First-principles data

r2SCAN+U predicts that BaNiTeO6 (P312, trigonal) (at 600 K) has a lattice contribution to the thermal conductivity along a within one grain of size 100 nm of 4.4 W/mK, a phonon thermal conductivity in the b direction inside one 100 nm grain of 4.4 W/mK and a c-axis lattice thermal conductivity of a single 100 nm grain of 1.9 W/mK.
r2SCAN+U gives MnHfF6 (R-3, rhombohedral) (at 300 K) a lattice contribution to the thermal conductivity along a within one grain of size 100 nm of 1.6 W/mK, a phonon thermal conductivity in the b direction inside one 100 nm grain of 1.6 W/mK and a c-axis lattice thermal conductivity of a single 100 nm grain of 1.8 W/mK.
r2SCAN+U predicts that Mg2MnO4 (Cmmm, orthorhombic) (at 600 K) has a lattice contribution to the thermal conductivity along a within one grain of size 100 nm of 5.4 W/mK, a phonon thermal conductivity in the b direction inside one 100 nm grain of 4.9 W/mK and a c-axis lattice thermal conductivity of a single 100 nm grain of 15 W/mK.
r2SCAN+rVV10 gives Sr3Te2Se (Immm, orthorhombic) (at 600 K) a lattice contribution to the thermal conductivity along a within one grain of size 100 nm of 2.1 W/mK, a phonon thermal conductivity in the b direction inside one 100 nm grain of 2.4 W/mK and a c-axis lattice thermal conductivity of a single 100 nm grain of 2.0 W/mK.